Calculated properties

At the r²SCAN level, GaZn6Ag6 (space group P6/mmm, No. 191) shows a closest Zn–Zn contact distance of 2.54 Å, a closest Ag–Ag contact distance of 2.72 Å, a distance between the nearest silver and zinc atoms of 2.74 Å and a distance between the nearest silver and gallium atoms of 2.94 Å.
According to r2SCAN+U+rVV10, VMgCsCl6 (space group C2, No. 5) has a Nv at 300 K of 1e+21 per cm³, a spacing between the uppermost valence band and the next one of like spin of 0.01 eV and an absolute energy difference between the majority- and minority-spin VBMs of 1.01 eV.
At the r2SCAN+rVV10 level, non-crystalline Hf0.5Al0.39Si0.11O1.47N0.22 (remark: a learned potential made the glass) shows a harmonic phonon specific heat at 500 K of 0.445 kJ/(kg K) and a harmonic phonon specific heat at 600 K of 0.465 kJ/(kg K).
At the r²SCAN level, WSr2N3 (space group P-1, No. 2) shows an elastic stiffness C11 of 120 GPa, an elastic stiffness C12 of 64.4 GPa, an elastic stiffness C13 of 50.8 GPa, an elastic stiffness C22 of 172 GPa, an elastic stiffness C23 of 64.3 GPa and an elastic stiffness C33 of 160 GPa.
According to r2SCAN+U, Mo2YBa3O9 (space group Cm, No. 8) has an occupation n_2p per O atom of 5.0 and a VBM-referenced center of mass of the occupied O 2p partial DOS of -3.55 eV.
At the r²SCAN level, WSc2O6(001) surface (space group P4_2/mnm, No. 136) (top layer Sc, then 2 O, from the bulk band edges) shows a surface electron affinity (EA) of 1.84 eV.
According to r²SCAN, Gd2PtAl6Si4 (space group R-3m) has a shear modulus G of 53.5 GPa, a Young's modulus of elasticity of 134 GPa, a Poisson ratio (ν) of 0.25, a mass per unit volume of 5.10 g/cm^3, a bulk modulus (K) of 90.2 GPa and a universal elastic anisotropy (AU) of 0.23.
According to r²SCAN, Y5Sc4 (space group I4/mmm) has a bulk modulus of 43 GPa.
According to r2SCAN+rVV10, C5H11CuNO7S (space group P21) has an elastic stiffness C44 of 12.5 GPa, an elastic stiffness C55 of 3.0 GPa, an elastic stiffness C66 of 6.1 GPa, an elastic stiffness C15 of -0.5 GPa, an elastic stiffness C25 of 1.9 GPa and an elastic stiffness C35 of 0.6 GPa.
According to MVS, AlKSeS (space group C2, No. 5) (remark: doubtful) has a hole conductivity effective mass (directional harmonic mean) of 2.038 m0.
According to r²SCAN, Au2Ag3Pd2 (space group C2/m, No. 12) has a ħω_p of 5.93 eV, a Fermi velocity vF (rms) of 8.62 ×10⁵ m/s, a ρ0λ product of 13.0 ×10⁻¹⁶ Ω m², a lowest Drude plasma frequency of 5.18 eV, a largest principal plasma frequency of 6.77 eV and a figure of merit ρλ along the optimal transport axis of 10.9 ×10⁻¹⁶ Ω m².
At the r²SCAN level, ScHf3Mo8 (space group R3m) shows an ε″ (interband, 3 eV) of 22 and an ε″ (interband, 5 eV) of 11.